PBE gives Lu2IrPt [Fm-3m] a unit cell volume of 313.4 Å³, a number of formula units Z of 4 and a volume per atom of 19.59 Å³. r2SCAN gives Bi₂HgZr₄N₃ [P3̄m1, trigonal] a unit cell volume (10 atoms) of 186.9 Å³ and a volume per atom of 18.69 Å³. r2SCAN predicts that NaCu₂GeTe₄ [I4̄2m, tetragonal] has a unit cell volume of 469.3 Å³ and a number of atoms in the cell of 16. PBEsol gives MgSiO3 [R3c] a unit cell volume (hexagonal axes, 30 atoms) of 252.7 Å³. GFN1-xTB (tight binding) gives ordered WS₀.₅Se₁.₅ [Imm2, orthorhombic] a unit cell volume of 440.4 Å³ and a number of atoms in the cell of 24. PBEsol gives Ni₂GaAs [Pmc2₁, orthorhombic] a unit cell volume (8 atoms) of 105.8 Å³. r2SCAN-L gives Pd₄SnBi [F4̄3m, cubic] a unit cell volume of 452.2 Å³, a number of formula units Z of 4 and a volume per atom of 18.84 Å³. HSE06 predicts that Zr₂MoO₄(PO₄)₂ (zirconium molybdate phosphate) [Pbcn, orthorhombic] has a unit cell volume of 1076 Å³ and a number of formula units Z of 4. MACE-MPA-0 (machine-learned potential) predicts that Ru₄PtAl₅ [P4/mmm, tetragonal] has a unit cell volume (Z = 1) of 137.3 Å³ and a volume per atom of 13.73 Å³. SevenNet-l3i5+D3(BJ) (machine-learned potential) predicts that In₂Al₂AsPSb₂ [Pm, monoclinic] has a unit cell volume of 225.5 Å³, a number of formula units Z of 1 and a volume per atom of 28.19 Å³. r2SCAN predicts that MgZrNb₂Al₃ [P6̄m2, hexagonal] has a unit cell volume of 124.9 Å³, a number of atoms in the cell of 7 and a volume per atom of 17.84 Å³. r2SCAN gives Sr₄Ta₃NbO₁₄ [Amm2, orthorhombic] a unit cell volume of 618.8 Å³, a number of formula units Z of 2 and a volume per atom of 14.06 Å³. SevenNet-l3i5 (machine-learned potential) predicts that PbZn₅S₄Te₂ [R3, rhombohedral] has a unit cell volume (hexagonal axes) of 915.8 Å³ and a number of atoms in the cell of 36. rigid-ion Morse (force field) predicts that LiAlO₂ (lithium metaaluminate) [P6₃/mmc, hexagonal] has a unit cell volume (Z = 2) of 79.60 Å³. r2SCAN+rVV10 gives Ga₂Se₂S [Imm2, orthorhombic] a unit cell volume of 236.8 Å³ and a number of atoms in the cell of 10. B3LYP gives SrGeO₃ (strontium germanate) [Pm3̄m, cubic] a unit cell volume of 56.40 Å³ and a number of atoms in the cell of 5. r2SCAN+rVV10 predicts that UC₁₀O₂N₂H₁₀Cl₄ [P1̄, triclinic] has a unit cell volume (29 atoms) of 364.0 Å³ and a volume per atom of 12.55 Å³. SCAN predicts that CuSO₄·5H₂O [P1̄, triclinic] has a unit cell volume of 352.4 Å³ and a number of formula units Z of 2. PBE predicts that ScAuGe [P6₃mc, hexagonal] has a unit cell volume of 114.2 Å³ and a number of formula units Z of 2. rev-vdW-DF2 predicts that HfSnPt₂Te₈ [P2/m, monoclinic] has a unit cell volume of 340.1 Å³ and a number of formula units Z of 1. HSE06+D3 gives BaPbI₄ [C2/m, monoclinic] a unit cell volume (12 atoms) of 531.0 Å³. r2SCAN predicts that In₇GaAl₈As₁₆ [P4̄, tetragonal] has a unit cell volume of 802.6 Å³ and a number of atoms in the cell of 32. r2SCAN predicts that BeAl₂GeO₆ [Pmn2₁, orthorhombic] has a unit cell volume (20 atoms) of 172.4 Å³ and a volume per atom of 8.620 Å³. SevenNet-0 (machine-learned potential) predicts that Hf2TaWNi2Si6 [Cm] has a unit cell volume of 369.3 Å³, a number of atoms in the cell of 24 and a volume per atom of 15.39 Å³. r2SCAN predicts that V8O15 [P-1] has a unit cell volume (46 atoms) of 456.8 Å³. RPBE predicts that Ag₅IO₆ (silver orthoperiodate) [R3̄c, rhombohedral] has a unit cell volume (hexagonal axes, 72 atoms) of 1091 Å³ and a volume per atom of 15.15 Å³. PET-OMat-S (machine-learned potential) predicts that Ag7Cu [Cmmm] has a unit cell volume (Z = 2) of 273.9 Å³ and a volume per atom of 17.12 Å³. revPBE predicts that BaCuOF [P4/nmm, tetragonal] has a unit cell volume (Z = 2) of 130.7 Å³. r2SCAN predicts that Sc₅Rh₂ [C2/c, monoclinic] has a unit cell volume (28 atoms) of 590.5 Å³. r2SCAN gives PaZn₃ [P6₃/mmc, hexagonal] a unit cell volume (Z = 2) of 146.7 Å³ and a volume per atom of 18.34 Å³. r2SCAN gives NpNiB4 [I4/mmm] a unit cell volume (48 atoms) of 484.3 Å³. PET-MAD-S 1.6 (machine-learned potential) gives ZrSiC₂ [P3m1, trigonal] a unit cell volume of 106.8 Å³ and a number of formula units Z of 2.